First-principles data

- SnSi3O8 (space group P2/m): CHGNet 0.3.0 (machine-learned potential) unit cell volume 108.5 Å³, number of formula units Z 1, volume per atom 9.042 Å³
- Nb2Ba3O7 (space group I4/mmm): r2SCAN meta-GGA unit cell volume (24 atoms) 362.9 Å³
- Cd2Au4Ba (space group I4/mcm): r2SCAN meta-GGA unit cell volume (Z = 4) 648.5 Å³, volume per atom 23.16 Å³
- arsenopyrite-type RuSbTe (space group P21/c): PET-OMat-S+D3(BJ) (machine-learned potential) unit cell volume 262.8 Å³, number of atoms in the cell 12, volume per atom 21.90 Å³
- sillenite ZrBi12O20: r2SCANh unit cell volume (Z = 2) 1076 Å³
- barringerite (Fe2P): GGA-PBEsol unit cell volume (9 atoms) 94.86 Å³
- YZrAu2Ge2 (space group P3m1): r2SCAN meta-GGA (remark: doubtful: it relaxed to a cell whose proportions differ from the given one's by over 8%) unit cell volume 121.3 Å³, number of formula units Z 1
- Sn2HgMgAs3P (space group P1): vdW-DF2 unit cell volume 245.5 Å³, number of atoms in the cell 8
- VCsF3 (space group Pm-3m): HSE06 hybrid DFT unit cell volume (Z = 1) 79.00 Å³
- InPd5Se2 (space group I4/mmm): r2SCAN meta-GGA unit cell volume (Z = 2) 303.2 Å³
- half-Heusler NiVAs: r2SCAN meta-GGA unit cell volume (Z = 4) 174.5 Å³
- AlGaN2 (space group Pm): DFT-LDA unit cell volume (16 atoms) 171.0 Å³
- Sn2Cu2AuAg3 (space group Amm2): GGA-PBE unit cell volume 291.1 Å³, number of atoms in the cell 16
- Zn4CuAs3 (space group P-6m2): GGA-PBEsol unit cell volume (8 atoms) 140.7 Å³
- Ir2NiTi (space group Cmmm): r2SCAN meta-GGA unit cell volume (24 atoms) 321.6 Å³
- BaInF3 (space group Pm-3m): SevenNet-0 (machine-learned potential) unit cell volume (5 atoms) 111.7 Å³
- CuAl2 (space group Cmmm): EAM (force field) unit cell volume (Z = 4) 182.9 Å³
- AuCuSr4 (space group P4/mmm): DFT-LDA unit cell volume (Z = 1) 199.4 Å³
- CoCl2 (space group C2/m): rVV10 unit cell volume 125.0 Å³, number of formula units Z 2
- MnB2 (space group P6/mmm): r2SCAN+rVV10 unit cell volume (3 atoms) 23.57 Å³
- Pb2HfTiO6 (space group I4mm): GGA-PBEsol unit cell volume 263.5 Å³, number of formula units Z 2
- Co2ZrSiGe (space group I4mm): r2SCAN meta-GGA unit cell volume 414.5 Å³, number of atoms in the cell 30
- ZrS3 (space group Cmcm): GFN1-xTB (tight binding) (remark: doubtful: it relaxed to a cell whose proportions differ from the given one's by over 8%) unit cell volume (Z = 4) 305.5 Å³
- CdK2Cs2P2 (space group R-3m): r2SCAN meta-GGA unit cell volume (hexagonal axes, 21 atoms) 863.8 Å³, volume per atom 41.13 Å³